formula	space group	case	theory	remark	result
cubic gallium arsenide (110)/zinc-blende beryllium telluride (110) junction	-	-	r2SCAN+rVV10 with HSE06 band edges	-	VBM of GaAs relative to BeTe 0.344 eV; CBM of GaAs relative to BeTe -0.733 eV
RbK2MoSe4	No. 121	-	DFT (PBEsol)	-	cell volume per atom 31.7 Å3/atom
GaTiV2O6	No. 146	-	r2SCAN+U	-	distance to the convex hull 62 meV/atom; calculated density 5.13 g/cc
AlN	-	Zn–vacancy defect pair (Zn_Al–V_Al)	DFT (r2SCAN)	Zn_Al–v_Al(+1) can rearrange into a lower defect; Zn_Al–v_Al can rearrange into a lower defect; v_Al can rearrange into a lower defect	pair binding energy (Zn_Al^× + V_Al^• -> (Zn_Al-V_Al)^•, energy released on pairing) 0.13 eV
Ir2VAl	Fm-3m	on the lattice of Mn2VAl	DFT (r2SCAN)	-	DOS near E_F (about ±0.2 eV) 0.843 states/eV per atom; Fermi velocity averaged over the Fermi surface 1.548 10⁵ m/s; spin polarization around the Fermi energy 94.47 %; highest spin magnetic moment among all atomic sites 1.571 μ_B
BaMgAg2Au3	No. 5	-	DFT (r2SCAN)	-	bulk modulus B_0 74 GPa
Mg2PtSn	No. 194	-	DFT (PBEsol)	-	cell volume per atom 19.3 Å3/atom
Sc2Pd4In3	No. 164	-	DFT (r2SCAN)	-	bulk modulus B_0 117 GPa
rocksalt NbN	-	dilute solid solution of gallium	DFT (r2SCAN)	it replaces Nb; with a chemical potential of -0.69 eV for the replaced atom	solution energy referenced to the solute's elemental chemical potential 1.42 eV
ZrTi2Ni2Pd2As4	Pm	-	r2SCAN+SOC	The undoped crystal's own electrons and holes change the coefficient by 10 μV/K or more up to 10²⁰ per cm³ at 300 K, up to 10²¹ at 600 K and up to 10²¹ at 900 K, and the second set's often at heavier doping and lower temperature too. Those values, of which some even have their sign reversed, hang on the overlap, and on giving electrons and holes the same relaxation time. r2SCAN can close a real gap	electrical conductivity per relaxation time σ/τ of the undoped material in its most conductive direction at 300 K 25 ×10¹⁸ per Ω m s; electrical conductivity per relaxation time σ/τ of the undoped material in its most conductive direction at 600 K 31 ×10¹⁸ per Ω m s; electrical conductivity per relaxation time σ/τ of the undoped material in its most conductive direction at 900 K 37 ×10¹⁸ per Ω m s; second-highest principal conductivity over scattering time at 300 K without doping 18 ×10¹⁸ per Ω m s; second-highest principal conductivity over scattering time at 600 K without doping 24 ×10¹⁸ per Ω m s; second-highest principal conductivity over scattering time at 900 K without doping 29 ×10¹⁸ per Ω m s
Zr4BN3	No. 65	-	DFT (r2SCAN)	-	ΔH_f -1.64 eV/atom
KGaP4O12	No. 12	-	DFT (r2SCAN)	-	abs(C_Q) for Ga 11.8 MHz; highest pure quadrupole resonance frequency of gallium 6.50 MHz
sodium(110) on a B-terminated magnesium diboride (10−14) substrate	-	-	r2SCAN+rVV10	-	reversible work per unit area to separate the interface into two free surfaces 1.20 J/m²; work of adhesion (limited to the metal's work of cohesion) 0.53 J/m²; equilibrium contact angle 0 degrees; film–substrate separation 1.38 Å
CuCd2GaTe4	I-4	-	PET-MAD-S 1.6 (machine-learned potential)	-	cell volume per atom 31.0 Å3/atom
CaMnSe2	No. 166	at 600 kelvin	DFT (r2SCAN)	-	lattice component of thermal conductivity (κ_l) 1.3 W m-1 K-1; phonon thermal conductivity of the isotopically pure crystal 1.3 W m-1 K-1; lattice thermal conductivity including grain-boundary scattering (100 nm grains) 1.2 W m-1 K-1; lattice thermal diffusivity 0.74 mm²/s; C_V/V 1.78 MJ/(m³ K); heat-capacity-weighted anharmonic phonon linewidth as a percentage of frequency 7.6
ordered Co2Sn3Te1.5S1.5	No. 148	temperature: 300, mass of: S, mass: 127.6	Boltzmann equation in r2SCAN, with S's mass set to 127.6	-	r2SCAN Boltzmann-transport lattice thermal conductivity κ_lat at 300 K, averaged over x, y and z, with the mass of one element artificially changed 0.90 W m-1 K-1; largest principal value of the r2SCAN BTE lattice thermal conductivity tensor at 300 K with the mass of one element artificially altered 0.95 W m-1 K-1; κ_lat along the lowest-conductivity axis (T = 300 K, BTE, r²SCAN, mass of one atomic species changed) 0.88 W m-1 K-1; lattice thermal conductivity anisotropy κ_max/κ_min at 300 K with one element's mass changed (BTE, r2SCAN) 1.09; mean phonon thermal conductivity of the isotopically pure crystal at 300 K from the Boltzmann transport equation in r2SCAN, with the mass of one element altered 0.92 W m-1 K-1; mean fractional linewidth ⟨Γ/ω⟩ at T = 300 K from the phonon BTE (r2SCAN, one element assigned a different mass) 1.98 %
1L h-BN supported on molybdenum disilicide (110)	-	-	r2SCAN+rVV10 with HSE06 band edges	-	E_c − E_F at the interface 2.586 eV; E_F − E_v at the interface 3.035 eV
Y2Zn2Al	No. 71	-	DFT (r2SCAN)	-	cell volume per atom 21.4 Å3/atom
NaBaAlTeO6	P4/nmm	-	DFT (r2SCAN)	-	net spin moment 0.00 Bohr magnetons per atom
AgCo4GaSe8	No. 216	-	DFT (r2SCAN)	-	calculated density 6.52 g/cc; energy relative to competing phases 12 meV/atom; cohesive energy per atom 3.59 eV/atom
Mo3AlB4	No. 47	-	DFT (r2SCAN)	metallic, and in good metals electrons carry most of the heat	ratio of bulk to shear moduli (K/G) 1.64; longitudinal sound velocity 8.23 km/s; transverse speed of sound 4.77 km/s; Debye velocity 5.29 km/s; Θ_D 728 K; amorphous limit of the lattice thermal conductivity 2.1 W m-1 K-1
MgHfN2	R-3m	-	hybrid DFT (HSE06)	-	computed smallest direct gap 3.45 eV; computed E_gap with SO coupling 2.12 eV
Sr3Al2P4	No. 15	vacancy on the P sublattice, crystallographic site 8f, atomic coordinates (0.16, 0.08, 0.58)	DD-RSH-CAM	-	acceptor level (0/-) above E_v 1.79 eV; acceptor level (0/-) below E_c 0.38 eV
AmI2	No. 14	-	r2SCAN+rVV10	-	single-crystal elastic constant C44 12.9 GPa; single-crystal elastic constant C55 10.7 GPa; single-crystal elastic constant C66 16.7 GPa; single-crystal elastic constant C15 4.1 GPa; single-crystal elastic constant C25 -2.2 GPa; single-crystal elastic constant C35 0.8 GPa
CsV(C2O4)2·6H2O	No. 12	-	r2SCAN+U+rVV10	-	ΔH_f -1.32 eV/atom
FePS3	C2/m	-	r2SCAN+rVV10 shifted to the HSE06 gap	-	static refractive index n(0) 2.54; clamped-ion dielectric permittivity ε(∞) 6.43; refractive index n (λ = 589 nm) 2.73; double refraction at long wavelengths 0.582; birefringence at a wavelength of 589 nm 0.840; constringence 6.2
BaRh2Zn3	No. 191	-	DFT (LDA)	doubtful: it includes the strain energy of another functional's geometry	ΔH_f -0.31 eV/atom
(UO2)2(C2O4)(OH)2·2H2O	P-1	-	r2SCAN+rVV10	-	phonon contribution to the Helmholtz free energy (T = 50 K) 146 meV/atom; phonon contribution to the Helmholtz free energy (T = 100 K) 145 meV/atom; phonon contribution to the Helmholtz free energy (T = 200 K) 136 meV/atom; phonon contribution to the Helmholtz free energy (T = 298 K) 122 meV/atom; phonon contribution to the Helmholtz free energy (T = 600 K) 50 meV/atom; phonon contribution to the Helmholtz free energy (T = 1000 K) -90 meV/atom
Ba2FeRuO6	No. 225	-	r2SCAN+U	-	average QTAIM charge of Ba 1.59 e; average QTAIM charge of Fe 1.92 e; average QTAIM charge of Ru 2.07 e; average QTAIM charge of O -1.19 e
WRh2Al	No. 139	-	MACE-MPA-0 (machine-learned potential)	-	bulk modulus B_0 244 GPa
In2AlGaSe4	P1	-	LDA (VWN)	-	computed smallest valence-to-conduction band gap at the same k-point 0.742 eV
monoclinic arsenic telluride (100)/monoclinic boron carbide (010) junction	-	-	r2SCAN+rVV10 with HSE06 band edges	-	VBM of As2Te3 relative to B4C 1.44 eV; CBM of As2Te3 relative to B4C -1.68 eV